We ran r2SCAN+rVV10 on zircon-type TaBO$_4$(100) deposited on cubic Rb$_2$Te(110) and found that its work of separation W$_{sep}$ is 0.65 J m-2, its shortest film–substrate distance is 2.63 angstrom and its interface dipole barrier is 2.43 eV. We ran r2SCAN+rVV10 on body-centered cubic Mo(110) deposited on simple cubic Po(110) and found that its work of separation W$_{sep}$ is 2.64 J m-2, its shortest film–substrate distance is 2.76 angstrom and its ΔΦ (film relative to the substrate) is 0.15 eV. When tetragonal Ta$_2$Si(101) deposited on FeSi-type PdGa(100) is calculated with r2SCAN+rVV10, the work of separation W$_{sep}$ is 3.27 J m-2, the shortest film–substrate distance is 2.33 angstrom and the ΔΦ (film relative to the substrate) is -0.52 eV. When cubic Ir(111) deposited on hexagonal MoS$_2$(0001) is calculated with r2SCAN+rVV10 (remark: this method failed a lab check: work of separation), the work of separation W$_{sep}$ is 1.35 J m-2. We ran r2SCAN+rVV10 on InSe(0001) [P6$_3$/mmc] deposited on α-CaF$_2$(111) and found that its work of separation W$_{sep}$ is 0.300 J m-2, its shortest film–substrate distance is 3.39 angstrom and its interface dipole barrier is -0.0447 eV. When cubic HfC(100) deposited on A15 W(100), fit 2 is calculated with r2SCAN+rVV10, the work of separation W$_{sep}$ is 3.66 J m-2, the shortest film–substrate distance is 2.06 angstrom and the ΔΦ (film relative to the substrate) is -0.843 eV. We ran r2SCAN+rVV10 on cubic LaSb(100) deposited on rhombohedral Ti$_5$Al$_2$C$_3$(0001) and found that its work of separation W$_{sep}$ is 2.26 J m-2, its shortest film–substrate distance is 2.73 angstrom and its ΔΦ (film relative to the substrate) is -1.08 eV. We ran r2SCAN+rVV10 on C2/c BiVO4(010) on R-3m Sb2Te3(0001) and found that its work of separation W$_{sep}$ is 0.325 J m-2, its shortest film–substrate distance is 3.10 angstrom and its interface dipole barrier is 0.377 eV. We ran r2SCAN+rVV10 on hexagonal Nb$_3$S$_4$(11-20) deposited on α-GaGeTe(0001) (remark: this method failed a lab check: work of separation) and found that its work of separation W$_{sep}$ is 0.27 J m-2. We ran r2SCAN+rVV10 on cubic HfRu(110) deposited on hexagonal Hf$_2$S(0001), fit 4 and found that its work of separation W$_{sep}$ is 4.16 J m-2, its shortest film–substrate distance is 2.69 angstrom and its ΔΦ (film relative to the substrate) is -0.0434 eV. When face-centered cubic Rh(100) deposited on cubic TiC(100) is calculated with r2SCAN+rVV10, the work of separation W$_{sep}$ is 3.78 J m-2, the shortest film–substrate distance is 2.08 angstrom and the ΔΦ (film relative to the substrate) is 0.546 eV. When Cu3Au-type NbIr$_3$(110) deposited on cubic BAs(110) is calculated with r2SCAN+rVV10 (remark: this method failed a lab check: work of separation), the work of separation W$_{sep}$ is 3.92 J m-2. When cubic TiW(110) [bcc (110)] deposited on tetragonal CdZnTe$_2$(100) [zincblende (110)] is calculated with r2SCAN+rVV10 (remark: this method failed a lab check: work of separation), the work of separation W$_{sep}$ is 2.18 J m-2. We ran r2SCAN+rVV10 on cubic ZnS(110) deposited on cubic SiGe(110) and found that its work of separation W$_{sep}$ is 1.87 J m-2, its shortest film–substrate distance is 2.25 angstrom and its interface dipole barrier is -0.390 eV. When monoclinic TaTe$_2$(20-1) deposited on fcc Cu(110), fit 2 is calculated with r2SCAN+rVV10, the work of separation W$_{sep}$ is 1.31 J m-2, the shortest film–substrate distance is 2.51 angstrom and the ΔΦ (film relative to the substrate) is 0.383 eV. When Cu(001) on Ta-ended TaN(10−11) (tungsten carbide structure) is calculated with r2SCAN+rVV10, the work of separation W$_{sep}$ is 3.65 J m-2, the work of adhesion (capped at twice the metal surface energy) is 3.65 J m-2, the equilibrium wetting angle θ$_{eq}$ is 36.4 deg and the vertical distance across the interface is 2.23 angstrom. When the Cu(001)/HfO$_2$(101) (tetragonal zirconia type) interface is calculated with r2SCAN+rVV10 (remark: this method failed a lab check: a work of adhesion's change between two substrates), the work of separation W$_{sep}$ is 1.08 J m-2, the work of adhesion (capped at twice the metal surface energy) is 1.08 J m-2 and the equilibrium wetting angle θ$_{eq}$ is 118 deg. We ran r2SCAN+rVV10 on Fm-3m NaCl(100) on Fm-3m CaS(100) and found that its work of separation W$_{sep}$ is 0.813 J m-2, its shortest film–substrate distance is 2.78 angstrom and its interface dipole barrier is -0.589 eV. We ran r2SCAN+rVV10 on I4/mmm In(110) on P63mc CdS(11-20) (remark: this method failed a lab check: work of separation) and found that its work of separation W$_{sep}$ is 0.53 J m-2. When tetragonal InGaSb$_2$(100) [zincblende (110)] deposited on hexagonal CuI(10-10) is calculated with r2SCAN+rVV10, the work of separation W$_{sep}$ is 0.27 J m-2, the shortest film–substrate distance is 2.52 angstrom and the interface dipole barrier is -0.29 eV. We ran r2SCAN+rVV10 on tetragonal VNi$_3$(101) deposited on monoclinic Sr$_2$B$_2$O$_5$(001) (remark: this method failed a lab check: work of separation) and found that its work of separation W$_{sep}$ is 1.65 J m-2. We ran r2SCAN+rVV10 on P4/mmm TiAl(110) on I4122 CdAs2(100), fit 3 (remark: this method failed a lab check: work of separation) and found that its work of separation W$_{sep}$ is 1.92 J m-2. We ran r2SCAN+rVV10 on trigonal Sb$_2$Te(0001) deposited on CaF2-type NiSi$_2$(111) and found that its work of separation W$_{sep}$ is 0.68 J m-2, its shortest film–substrate distance is 2.70 angstrom and its ΔΦ (film relative to the substrate) is -0.33 eV. When cubic BaNbO$_3$(111) deposited on tetragonal InBi(001) is calculated with r2SCAN+rVV10, the work of separation W$_{sep}$ is 1.64 J m-2, the shortest film–substrate distance is 2.91 angstrom and the ΔΦ (film relative to the substrate) is -0.319 eV. We ran r2SCAN+rVV10 on Nb(110) on MgTiO3(10−14) (ilmenite structure) (remark: this method failed a lab check: a work of adhesion's change between two substrates) and found that its work of separation W$_{sep}$ is 1.84 J m-2, its work of adhesion (capped at twice the metal surface energy) is 1.84 J m-2 and its equilibrium wetting angle θ$_{eq}$ is 105 deg. We ran r2SCAN+rVV10 on Pm-3m HoMg(110) on Fm-3m Cu(110), fit 4 and found that its work of separation W$_{sep}$ is 2.82 J m-2, its shortest film–substrate distance is 2.52 angstrom and its ΔΦ (film relative to the substrate) is -0.772 eV. We ran r2SCAN+rVV10 on cubic SrPd$_2$(110) deposited on rutile-type RuO$_2$(100) and found that its work of separation W$_{sep}$ is 2.54 J m-2, its shortest film–substrate distance is 2.08 angstrom and its ΔΦ (film relative to the substrate) is -2.95 eV. We ran r2SCAN+rVV10 on orthorhombic TiSi(210) deposited on TiSi$_2$(111) [Fddd] and found that its work of separation W$_{sep}$ is 2.63 J m-2, its shortest film–substrate distance is 2.38 angstrom and its ΔΦ (film relative to the substrate) is -0.14 eV. We ran r2SCAN+rVV10 on P3121 Te(10-10) on Fm-3m NiO(100) and found that its work of separation W$_{sep}$ is 0.62 J m-2, its shortest film–substrate distance is 2.69 angstrom and its interface dipole barrier is -0.08 eV. We ran r2SCAN+rVV10 on Mo(110) on V2C(111) (ζ-Fe2N structure) and found that its work of separation W$_{sep}$ is 4.53 J m-2, its work of adhesion (capped at twice the metal surface energy) is 4.53 J m-2, its equilibrium wetting angle θ$_{eq}$ is 69.8 deg and its vertical distance across the interface is 1.59 angstrom. We ran r2SCAN+rVV10 on Ag(001) on Al2O3(0001) (corundum structure) (remark: this method failed a lab check: a work of adhesion's change between two substrates) and found that its work of separation W$_{sep}$ is 0.960 J m-2, its work of adhesion (capped at twice the metal surface energy) is 0.964 J m-2 and its equilibrium wetting angle θ$_{eq}$ is 105 deg. As measured, Ag on Al2O3 (α) has a work of adhesion of 0.436 J/m² ((0001) face, liquid metal, in Ar + H2, sessile drop contact angle). We ran r2SCAN+rVV10 on hexagonal Mg(10-11) deposited on monoclinic TiO(001), fit 4 and found that its work of separation W$_{sep}$ is 1.60 J m-2, its shortest film–substrate distance is 1.95 angstrom and its ΔΦ (film relative to the substrate) is -0.134 eV.